We ran HSE06 with r2SCAN's spin-orbit shift on phosphorene on CdI2 and found that its calculated bandgap of CdI2 is 3.116 eV and its calculated bandgap of phosphorene is 1.554 eV. When Mo0.75W0.25S2/SnSe2 bilayer is calculated with HSE06 with r2SCAN's spin-orbit shift, the calculated bandgap of SnSe2 is 1.452 eV and the calculated bandgap of Mo0.75W0.25S2 is 2.064 eV. We ran HSE06 with r2SCAN's spin-orbit shift on phosphorene/GaSe bilayer and found that its calculated bandgap of GaSe is 2.983 eV and its calculated bandgap of phosphorene is 1.554 eV. We ran HSE06 with r2SCAN's spin-orbit shift on MoS2/ZrNBr bilayer and found that its calculated bandgap of ZrNBr is 2.58 eV and its calculated bandgap of MoS2 is 2.07 eV. When WSTe on HfSeS is calculated with HSE06 with r2SCAN's spin-orbit shift (remark: unreliable, as it has next to no gap), the calculated bandgap of HfSeS is 1.411 eV and the calculated bandgap of WSTe is 1.649 eV. When antimonene/InSe bilayer is calculated with HSE06 with r2SCAN's spin-orbit shift, the calculated bandgap of InSe is 2.39 eV and the calculated bandgap of antimonene is 1.47 eV. We ran HSE06 with r2SCAN's spin-orbit shift on PtSeTe/GaS bilayer and found that its calculated bandgap of GaS is 3.30 eV and its calculated bandgap of PtSeTe is 1.13 eV. We ran HSE06 with r2SCAN's spin-orbit shift on HfS3/HfSSe bilayer and found that its calculated bandgap of HfSSe is 1.41 eV and its calculated bandgap of HfS3 is 1.94 eV.